Pt4InB (C2/c)
functional: DFT-r2SCAN
Pt 5d partial density of states at the Fermi level per eV per Pt atom: 0.30
In 5s partial density of states at the Fermi level per eV per In atom: 0.084
In 5p partial density of states at the Fermi level per eV per In atom: 0.23
B 2p partial density of states at the Fermi level per eV per B atom: 0.17

Na3CeV2Se6 (C2/m)
functional: DFT-r2SCAN
Ce 5d partial density of states at the Fermi level per eV per Ce atom: 0.059
Ce 4f partial density of states at the Fermi level per eV per Ce atom: 0.65
V 3d partial density of states at the Fermi level per eV per V atom: 1.96
Se 4p partial density of states at the Fermi level per eV per Se atom: 0.081

La2Ag3Sn2 (C2/m)
functional: DFT-r2SCAN
La 5d partial density of states at the Fermi level per eV per La atom: 0.94
La 4f partial density of states at the Fermi level per eV per La atom: 0.089
Ag 4d partial density of states at the Fermi level per eV per Ag atom: 0.071
Sn 5s partial density of states at the Fermi level per eV per Sn atom: 0.019
Sn 5p partial density of states at the Fermi level per eV per Sn atom: 0.53

ScMn5Pt6 (Cmmm)
functional: DFT-r2SCAN
Sc 3d partial density of states at the Fermi level per eV per Sc atom: 0.46
Mn 3d partial density of states at the Fermi level per eV per Mn atom: 0.16
Pt 5d partial density of states at the Fermi level per eV per Pt atom: 0.11

zirconium disilicide (ZrSi2) (Pnma)
functional: DFT-r2SCAN
Zr 4d partial density of states at the Fermi level per eV per Zr atom: 0.17
Si 3p partial density of states at the Fermi level per eV per Si atom: 0.090

Ti4MoAu3 (P4/mmm)
functional: DFT-r2SCAN
Ti 3d partial density of states at the Fermi level per eV per Ti atom: 1.16
Mo 4d partial density of states at the Fermi level per eV per Mo atom: 0.60
Au 5d partial density of states at the Fermi level per eV per Au atom: 0.13

Tm2Zn17 (P63/mmc)
functional: DFT-r2SCAN
Tm 5d partial density of states at the Fermi level per eV per Tm atom: 0.75
Zn 3d partial density of states at the Fermi level per eV per Zn atom: 0.006

MnCo2 (P-3m1)
functional: DFT-r2SCAN
Mn 3d partial density of states at the Fermi level per eV per Mn atom: 0.35
Co 3d partial density of states at the Fermi level per eV per Co atom: 0.57

Cr3C2 (Cmcm)
functional: DFT-r2SCAN
Cr 3d partial density of states at the Fermi level per eV per Cr atom: 0.60
C 2p partial density of states at the Fermi level per eV per C atom: 0.057

Ba3Cu2 (P-3m1)
functional: DFT-r2SCAN
Ba 5d partial density of states at the Fermi level per eV per Ba atom: 0.82
Cu 3d partial density of states at the Fermi level per eV per Cu atom: 0.041

BaCuSn2S4 (Cmcm)
functional: DFT-r2SCAN
Ba 5d partial density of states at the Fermi level per eV per Ba atom: 0.13
Cu 3d partial density of states at the Fermi level per eV per Cu atom: 0.16
Sn 5s partial density of states at the Fermi level per eV per Sn atom: 0.31
Sn 5p partial density of states at the Fermi level per eV per Sn atom: 0.072
S 3p partial density of states at the Fermi level per eV per S atom: 0.26

SrAgAu2Zn (I-4m2)
functional: DFT-r2SCAN
Sr 4d partial density of states at the Fermi level per eV per Sr atom: 0.47
Ag 4d partial density of states at the Fermi level per eV per Ag atom: 0.041
Au 5d partial density of states at the Fermi level per eV per Au atom: 0.068
Zn 3d partial density of states at the Fermi level per eV per Zn atom: 0.005